Calculated properties

r²SCAN+U gives Ni(NO<sub>3</sub>)<sub>2</sub> (Pa-3) a nickel 3d occupation number per atom of 8.2, a Ni 3d-band center vs. VBM (occupied states) of -2.80 eV, a nitrogen 2p occupation number per atom of 1.8, a N 2p-band center vs. VBM (occupied states) of -8.11 eV, an oxygen 2p occupation number per atom of 4.5 and an O 2p-band center vs. VBM (occupied states) of -3.62 eV.
DFT-r2SCAN gives Mg2Pd4Pt2P (I4/mmm) an optical reflectivity R at 450 nm of 50 %, an optical reflectivity R at 550 nm of 51 %, an optical reflectivity R at 633 nm of 60 % and an optical reflectivity R at 650 nm of 62 %.
r²SCAN, quasi-harmonic to first order gives Mg<sub>2</sub>B<sub>2</sub>O<sub>5</sub> (P-1) a direction-averaged linear expansion coefficient α<sub>L</sub>(300 K) computed with the r2SCAN functional of 8.5 ×10⁻⁶ K⁻¹, a r²SCAN mean coefficient of linear thermal expansion (CLTE) between 300 and 1000 K of 10.4 ×10⁻⁶ K⁻¹, a r2SCAN-calculated mean Grüneisen constant at 300 K of 1.13, a r2SCAN thermal pressure coefficient at 300 K of 2.98 MPa/K, a r2SCAN a-axis CTE at 300 K of 15.8 ×10⁻⁶ K⁻¹ and a r2SCAN b-axis CTE at 300 K of 1.6 ×10⁻⁶ K⁻¹.
HSE06+D3(BJ) predicts that In<sub>3</sub>GaSe<sub>3</sub>S (R3m) has a lowest zone-center optical phonon frequency (negative if imaginary) of 22.23 cm-1.
DFT-r2SCAN gives Ba<sub>5</sub>Pd<sub>2</sub>O<sub>9</sub> (P321) a V/N of 16.5 A^3/atom.
DFT-r2SCAN predicts that Na<sub>2</sub>HfSeS<sub>2</sub> (C2/m) has a ΔE<sub>hull</sub> of 5 meV per atom, a crystal binding energy relative to isolated atoms of 4.48 eV/atom, a D<sub>calc</sub> of 4.65 g/cm3 and a formation energy with SOC of -1.652 eV/atom.
DFT-HSE06 predicts that the oxygen–hydrogen complex (O<sub>i</sub>–H<sub>i</sub>) in low quartz (SiO<sub>2</sub>) (remark: shallow levels aren't counted) has a highest stable q of 1 e and a minimum stable charge of -1 e.
r²SCAN with HSE06 band edges predicts that an aluminum substitutional on titanium (Al<sub>Ti</sub>) in Pb<sub>5</sub>ZrTi<sub>4</sub>O<sub>15</sub> (Cmm2) (reduced coordinates (0, 0.1, 0.45), position 4e) has an unpaired-spin count for q = +1 of 0.00, an unpaired-spin count for q = 0 of 1 and an unpaired-spin count for q = -1 of 0.00.
BEEF-vdW gives AuB (I4/mmm) a DOS within ~0.2 eV of E<sub>F</sub> of 0.273 states/eV per atom, a Fermi-surface average of v<sub>F</sub> of 9.822 10⁵ m/s, a direction-averaged Drude plasma frequency of 6.958 eV, an in-plane Drude plasma frequency of 7.835 eV, a ħω_p,c of 4.741 eV and a mean ρ<sub>0</sub> × λ over crystal directions of 10.24 10⁻¹⁶ Ω m².
r²SCAN+rVV10 with HSE06 band edges predicts that a vacancy on the selenium sublattice (V<sub>Se</sub>) in Ag<sub>2</sub>HgGeSe<sub>3</sub>S (Cm) (crystallographic site 2a located at 0.68, 0, 0.22) (remark: further charges may be stable) has a zero-phonon transition energy for hole capture by the q = +1 defect of 0.57 eV, a relaxation energy for hole capture in charge state +1 of 0.40 eV, a mean energy of the phonons coupled to hole capture by a centre of charge +1 of 13 meV, a lower-bound estimate of the Huang–Rhys parameter S for hole trapping in charge state +1 of 30.4 and a ΔE<sub>b</sub> (classical, nonradiative hole capture, q = +1) of 0.02 eV.
DFT-r2SCAN predicts that Sc2RuIr (P4/mmm) has a compression modulus of 167 GPa.
DFT-r2SCAN gives Sr<sub>2</sub>YMnS<sub>5</sub> (Cmc2<sub>1</sub>) a modulus of rigidity of 22.9 GPa, a modulus of elasticity of 59.2 GPa, a Poisson ratio (ν) of 0.30, a D<sub>calc</sub> of 3.70 g/cm3, a K of 47.0 GPa and a universal anisotropy index (5G_V/G<sub>R</sub> + K<sub>V</sub>/K<sub>R</sub> − 6) of 0.91.
r²SCAN+D3(BJ) predicts that Hf<sub>2</sub>TiSe<sub>3</sub>Te<sub>3</sub> (P3m1) ([11-20] axis strained uniaxially by +3%) (remark: without LO-TO splitting) has a top zone-centre optical mode of 263 cm-1.
DFT-r2SCAN predicts that Ba2PuO6 (C2/m) has a μ_0M_s of 0.15 T.
HSE06 with spin–orbit coupling gives Sc<sub>2</sub>Ir<sub>5</sub>SiB<sub>2</sub> (P4/mbm) an undoped electrical conductivity over relaxation time at 300 K of 220 ×10¹⁸ per Ω m s, an undoped electrical conductivity over relaxation time at 600 K of 220 ×10¹⁸ per Ω m s and an undoped electrical conductivity over relaxation time at 900 K of 210 ×10¹⁸ per Ω m s.
DFT-HSE06 predicts that a tin substitutional on indium (Sn<sub>In</sub>) in CdInPS (R3m) has a (+/0) level relative to the valence band maximum of 1.56 eV and a (+/0) level's depth below the conduction band minimum of 0.01 eV.